Simulation summary

We ran optB88-vdW on a 2D slab of InRhF6 in C2/m (2 layers) and found that its surface electron affinity is 6.0 eV.

We ran r²SCAN+rVV10 on the (001) surface of CaLa2Se4 in I-42d (ending in half a plane of La over 2 Se, from the bulk band edges) and found that its surface electron affinity is 2.6 eV.